cubic Hf2TcIr (Fm-3m, #225) by r2SCAN meta-GGA → unit cell volume (16 atoms) 274.4 Å³
orthorhombic K2BiSbF12 (Cmmm, #65) by DFT-LDA → volume of the unit cell (32 atoms) 498.3 Å³
tetragonal Zr4PtIn2Ga (P4mm, #99) by r2SCAN meta-GGA → conventional cell volume 161.3 Å³, number of formula units Z 1
tetragonal MgMo2Si2 (P4/mbm, #127) by optB88-vdW → unit cell volume 149.1 Å³, number of formula units Z 2
rutile MoO2 by r2SCAN meta-GGA → unit cell volume (Z = 2) 68.49 Å³
orthorhombic WSnTe4 (Imma, #74) by r2SCAN meta-GGA → unit-cell volume (Z = 4) 782.9 Å³
trigonal Ga2Al2N3Sb (P3m1, #156) by PET-OMat-S (machine-learned potential) → unit cell volume 119.1 Å³, number of formula units Z 1
tetragonal AgCu2MnS4 (I-42m, #121) by r2SCAN meta-GGA → cell volume (16 atoms) 303.4 Å³
trigonal W2MoO9 (P-3m1, #164) by DFT (PBE) → volume of the conventional unit cell 168.4 Å³, number of formula units Z 1
monoclinic CoOs3As8 (C2/m, #12) by r2SCAN meta-GGA → unit cell volume 403.0 Å³, number of formula units Z 2
Mn2Fe2Co (Cm) by r2SCAN meta-GGA → unit-cell volume 101.2 Å³, number of formula units Z 2
orthorhombic Sr2SnTiO6 (Pmm2, #25) by r2SCAN meta-GGA → volume of the conventional unit cell (Z = 1) 127.2 Å³, volume per atom 12.72 Å³
monoclinic NbRh (P2/m, #10) by r2SCAN meta-GGA → volume of the conventional unit cell 94.04 Å³, number of atoms in the cell 6
orthorhombic CaCrMnO4 (Pmn2_1, #31) by PBE+U → volume of the conventional unit cell (28 atoms) 348.3 Å³
orthorhombic Y2LuNi3In3 (Amm2, #38) by r2SCAN meta-GGA → unit-cell volume 354.8 Å³, number of atoms in the cell 18, volume per atom 19.71 Å³
tetragonal RuMo5Al2 (P-4m2, #115) by r2SCAN meta-GGA → conventional cell volume (Z = 1) 119.3 Å³
rhombohedral NaSn2As2 (R-3m, #166) by PET-OMAD-S (machine-learned potential) → unit cell volume (hexagonal axes, 15 atoms) 382.3 Å³, volume per atom 25.49 Å³
orthorhombic GeSi11 (C222, #21) by r2SCAN meta-GGA → unit cell volume 371.7 Å³, number of atoms in the cell 24, volume per atom 15.49 Å³
rhombohedral Ba2ZnWO6 (R-3m, #166) by r2SCAN meta-GGA → unit-cell volume (hexagonal axes, 60 atoms) 835.2 Å³, volume per atom 13.92 Å³
orthorhombic NdMgNi4H4 (Pmn2_1, #31) by r2SCAN meta-GGA → cell volume (20 atoms) 200.8 Å³, volume per atom 10.04 Å³
hexagonal Y3Mn6NiC2 (P6_3/mmc, #194) by DFT (PBE) → conventional cell volume (Z = 2) 336.7 Å³, volume per atom 14.03 Å³
orthorhombic SiGe7 (Pmm2, #25) by optB88-vdW → conventional cell volume 191.5 Å³, number of formula units Z 1
Lu3ScH4O4Se4 (Cm) by MACE-MPA-0+D3(BJ) (machine-learned potential) → volume of the conventional unit cell 478.9 Å³, number of atoms in the cell 32
TaW (Pm-3m) by PET-OMAD-S (machine-learned potential) → unit cell volume (2 atoms) 33.05 Å³